{"formula": "triclinic Ga2ZnSeS3", "sg": "P1, No. 1", "xc": "r²SCAN", "elastic constant (C11) [GPa]": 72.9, "elastic constant (C12) [GPa]": 34.8, "elastic constant (C13) [GPa]": 38.8, "elastic constant (C22) [GPa]": 72.5, "elastic constant (C23) [GPa]": 38.6, "elastic constant (C33) [GPa]": 78.8}
{"formula": "monoclinic MnLaBaN4", "sg": "P21/m, No. 11", "xc": "r²SCAN", "elastic constant (C46) [GPa]": -3.8}
{"formula": "orthorhombic AgYSeS", "sg": "Cmm2, No. 35", "xc": "r²SCAN", "elastic constant (C44) [GPa]": 31.5, "elastic constant (C55) [GPa]": 28.5, "elastic constant (C66) [GPa]": 25.3}
{"formula": "orthorhombic SiTe", "sg": "Cmc21, No. 36", "xc": "r2SCAN+rVV10 and r2SCAN", "elastic constant (C44) [GPa]": 9.8, "elastic constant (C55) [GPa]": 9.3, "elastic constant (C66) [GPa]": 25.5}
{"formula": "La2PtCu3", "sg": "Fmmm", "xc": "r²SCAN", "elastic constant (C11) [GPa]": 93.2, "elastic constant (C12) [GPa]": 60.2, "elastic constant (C13) [GPa]": 62.0, "elastic constant (C22) [GPa]": 120, "elastic constant (C23) [GPa]": 104, "elastic constant (C33) [GPa]": 124}
{"formula": "monoclinic GaPtRh6", "sg": "C2/m, No. 12", "xc": "r²SCAN", "elastic constant (C46) [GPa]": 3.9}
{"formula": "CaZn3F8", "sg": "Cm", "xc": "r²SCAN", "elastic constant (C46) [GPa]": 1.1}
{"formula": "V6PtIn", "sg": "Pm-3", "xc": "r²SCAN", "elastic constant (C11) [GPa]": 308, "elastic constant (C12) [GPa]": 74.3, "elastic constant (C44) [GPa]": 67.0}
{"formula": "orthorhombic Ga2Ag2Mg3", "sg": "Immm, No. 71", "xc": "r²SCAN", "elastic constant (C44) [GPa]": 40.3, "elastic constant (C55) [GPa]": 14.5, "elastic constant (C66) [GPa]": 21.4}
{"formula": "tetragonal ZnRuZr2", "sg": "P4/mmm, No. 123", "xc": "r²SCAN", "elastic constant (C11) [GPa]": 254, "elastic constant (C12) [GPa]": 97.4, "elastic constant (C13) [GPa]": 109, "elastic constant (C33) [GPa]": 188, "elastic constant (C44) [GPa]": 59.4, "elastic constant (C66) [GPa]": 74.3}
{"formula": "Ca2GaTaO6", "sg": "P21/c", "xc": "r²SCAN", "elastic constant (C46) [GPa]": 5.0}
{"formula": "tetragonal Ga4Ni9Mn3", "sg": "P4/mmm, No. 123", "xc": "r²SCAN", "elastic constant (C11) [GPa]": 263, "elastic constant (C12) [GPa]": 92.5, "elastic constant (C13) [GPa]": 165, "elastic constant (C33) [GPa]": 203, "elastic constant (C44) [GPa]": 124, "elastic constant (C66) [GPa]": 85.4}